DFT-r2SCAN gives Hf2CH (P3m1, No. 156) a bulk elastic modulus of 179 GPa.
DFT-PBEsol gives beryllium molybdate (F-43m, No. 216) a bulk elastic modulus of 85 GPa.
PET-OMAD-S (machine-learned potential) predicts that Al1 In1 P2 (P-4m2, No. 115) has a bulk elastic modulus of 73 GPa.
DFT-r2SCAN gives Ni9 Pt1 Zr2 (P-4m2, No. 115) a bulk elastic modulus of 207 GPa.
DFT-r2SCAN predicts that Ba1 Cd1 Ge1 S4 (I-4, No. 82) has a bulk elastic modulus of 31 GPa.
PBEsol+D3 predicts that cubic rubidium cadmium chloride (Pm-3m, No. 221) has a bulk elastic modulus of 44 GPa.
DFT-r2SCAN gives Co1 Si1 Ti1 (Pnma, No. 62) a bulk elastic modulus of 186 GPa.
DFT-PBEsol predicts that Ag1 Al3 (Pm-3m, No. 221) has a bulk elastic modulus of 91 GPa.
PET-OMAD-S (machine-learned potential) predicts that tetragonal strontium molybdate has a bulk elastic modulus of 69 GPa. In the lab, it shows a bulk modulus of 69.86 GPa (298 K, adiabatic, Hill average from single-crystal elastic constants, ultrasonic pulse).
DFT-r2SCAN gives As2 Hf1 Li2 (P-3m1, No. 164) a bulk elastic modulus of 63 GPa.
DFT-PBEsol gives Cd1 S1 Se1 Zn1 (P3m1, No. 156) a bulk elastic modulus of 63 GPa.
MACE-MPA-0 (machine-learned potential) predicts that C2 V1 W1 (P-3m1, No. 164) has a bulk elastic modulus of 431 GPa.
DFT-PBEsol gives C2 Hf1 Ta1 (P4/mmm, No. 123) (1:1 superlattice) a bulk elastic modulus of 297 GPa.
DFT-r2SCAN gives Ag1 Au3 (Pmmn, No. 59) a bulk elastic modulus of 138 GPa.
DFT-r2SCAN gives Cr2 Lu1 Na1 O8 (I-4m2, No. 119) a bulk elastic modulus of 93 GPa.
PET-OMAD-S (machine-learned potential) predicts that B2 LuAu (Pm-3m, No. 221) has a bulk elastic modulus of 96 GPa.